Calculated properties

Within r²SCAN, Sc$_6$RhAl$_5$ (Cmmm, no. 65) is found to have an EFG V$_{zz}$ (Rh) of -2.68 ×10²¹ V/m² and a (V$_{xx}$ − V$_{yy}$)/V$_{zz}$ at the Rh site of 0.17.

SrGa$_2$As$_2$ (P2/m, no. 10) was studied in r2SCAN shifted to the HSE06 gap, where its theoretical excess of the optical onset over the energy gap equals 0.37 eV, its optical absorption edge at 10 μm⁻¹ (direct transitions only) equals 2.20 eV, its 589 nm absorption coefficient due to k-conserving transitions equals 8.0 per μm and its ideal solar cell efficiency for a 0.5 μm thick absorber with direct absorption only equals 20.6 %.

TiOsTe (F$\bar{4}$3m, no. 216) was studied in BLYP, where its atomic volume equals 21 Å3/atom.

Rb$_2$AgAsS$_4$ (P$\bar{1}$, no. 2) was studied in r2SCAN+rVV10, where its formation energy per atom equals -0.8 eV/atom.

GdRu$_3$B$_2$ (P6/mmm, no. 191) was studied in r²SCAN, where its unsigned quadrupole coupling constant (QCC) of Ru equals 71.0 MHz, its highest nuclear quadrupole resonance frequency of ruthenium equals 18.9 MHz, its EFG V$_{zz}$ (B) equals -0.15 ×10²¹ V/m², its (V$_{xx}$ − V$_{yy}$)/V$_{zz}$ at the B site equals 0.00, its unsigned quadrupole coupling constant (QCC) of B equals 0.145 MHz and its highest nuclear quadrupole resonance frequency of boron equals 0.073 MHz.

MgRhF$_6$ (P312, no. 149) was studied in r²SCAN, where its incompressibility equals 71 GPa.

BaGa$_2$Te$_4$ (Cccm, no. 66) was studied in HSE06 with spin–orbit coupling, where its intrinsic Seebeck coefficient at 600 K equals -405 μV/K and its intrinsic Seebeck coefficient at 900 K equals -289 μV/K.

Within r²SCAN, TlGdW2O8 (C2/c) is found to have a first-neighbor distance r(W–O) of 1.78 Å, a first-neighbor distance r(Gd–O) of 2.32 Å and a first-neighbor distance r(Tl–O) of 2.81 Å.

Within r2SCAN+rVV10 shifted to the HSE06 gap, PbInBrF$_2$ (P2$_1$/m, no. 11) is found to have a n(0) of 2.10, an ε$_{inf}$ of 4.41, a real refractive index (589 nm) of 2.21, a long-wavelength refractive-index anisotropy of 0.045, a birefringence at a wavelength of 589 nm of 0.060 and an Abbe number of 12.

ThB4O8 (C2/c) was studied in r²SCAN, where its formation energy per atom equals -3.0 eV/atom.

Within r²SCAN, KGd(CO3)2 (C2/c) is found to have a net magnetization of 0.0 μ_B/atom.

VWFe$_2$ (P4/mmm, no. 123) was studied in r²SCAN, where its EFG V$_{zz}$ (V) equals -0.91 ×10²¹ V/m², its (V$_{xx}$ − V$_{yy}$)/V$_{zz}$ at the V site equals 0.00, its unsigned quadrupole coupling constant (QCC) of V equals 1.14 MHz, its highest nuclear quadrupole resonance frequency of vanadium equals 0.245 MHz, its EFG V$_{zz}$ (W) equals 4.47 ×10²¹ V/m² and its (V$_{xx}$ − V$_{yy}$)/V$_{zz}$ at the W site equals 0.00.

KLuCuS$_3$ (Cmcm, no. 63) was studied in r²SCAN, where its net magnetization equals 0.0 μ_B/atom.

Within r²SCAN, Y3Zr9Pt9Au3Sb16 (R3m) is found to have an atomic volume of 25 Å3/atom.

YBiO$_4$ (I4$_1$/a, no. 88) was studied in r²SCAN, where its energy above the convex hull equals 8 meV per atom, its cohesion energy equals 5.16 eV/atom, its ρ$_{calc}$ equals 7.59 g/cm^3 and its formation energy with SOC equals -2.128 eV/atom.

Within r2SCAN+D3(BJ), BaIn$_2$O$_4$ (P2$_1$/m, no. 11) is found to have an average electron effective mass of 0.34 m_0.